Cr$_3$CN$_2$ (R$\bar{3}$m)
functional: PBE
magnetization M: 0.00 μ_B/atom